Q: What does GFN1-xTB (tight binding) give for Ge2C3 (R3m) (at 2 GPa)?
A: The near-Fermi-level density of states (DOS, window half-width ≈ 0.2 eV) is 0.172 states/eV per atom.

Task: estimate the r²SCAN result for Sc2Ir5GaSi2 (P4/mbm).
Answer: D(EF) 0.28 per eV per atom

Task: estimate the r²SCAN result for Zr₅Zn₄Si₄ (I4/m, tetragonal).
Answer: C11 209 GPa, C12 103 GPa, C13 79.0 GPa, C33 214 GPa, C44 89.4 GPa and C66 79.3 GPa

Task: estimate the GGA-PBEsol result for Sr₄TiSnO₈ (C2/m, monoclinic) (remark: doubtful: the cell and its end members may not have kept one structure).
Answer: Sr₂SnO₄–Sr₂TiO₄ mixing energy (Cmce endmembers as reference) 6.800 meV/atom

Task: estimate the r²SCAN+rVV10 shifted to the HSE06 gap result for Hg3GeSe2F6 (P-3m1).
Answer: RI (long-wavelength limit) 2.11, ε_inf 4.43, refractive index at 589 nm 2.20, long-wavelength Δn 0.153, double refraction for 589 nm light 0.177 and Abbe number Vd 16

Task: estimate the r²SCAN result for Rh3Pt2Ga3 (Immm).
Answer: ρλ product along the least favorable axis 16.7 ×10⁻¹⁶ Ω m²

Q: What does GGA-PBEsol give for FeSbS (P21/c)?
A: The lowest Γ-point phonon frequency excluding acoustic modes (imaginary reported as negative) is 106.0 cm-1, the direction-averaged lattice contribution to the thermal conductivity at room temperature is 18.32 W/mK and the Tr(κL)/3 at room temperature with zero isotopic mass variance is 18.59 W/mK.

Task: estimate the RPA+ on r²SCAN's orbitals result for Geᵢ diffusion in anatase TiO₂ (+4 charge state) (remark: this method missed its lab check).
Answer: migration barrier in all three dimensions 1.35 eV

Task: estimate the r²SCAN+rVV10 result for the (012) surface of C7H6NNaO3S2 (P212121) (ending in O (out of NaHOS) over H, H, H, NaHS (out of NaHOS) and HO).
Answer: O surface-atom displacement along the outward normal, referenced to the slab center -0.16 angstrom

Task: estimate the r²SCAN result for TiNbPd₁₄ (P4/mmm, tetragonal).
Answer: Pd–Pd nearest-neighbor distance 2.72 angstrom, Ti–Pd nearest-neighbor distance 2.72 angstrom and Nb–Pd nearest-neighbor distance 2.73 angstrom

Q: What does r²SCAN+rVV10 give for KTlAg₂Br₆ (R3, rhombohedral)?
A: The Tl–Br nearest-neighbor distance is 2.78 angstrom, the Ag–Br nearest-neighbor distance is 2.81 angstrom and the K–Br nearest-neighbor distance is 3.14 angstrom.

Task: estimate the r²SCAN result for Ti₃Fe₈Al (P3m1, trigonal).
Answer: μ_0M_s 1.05 T and spin polarization P at the Fermi energy -2 %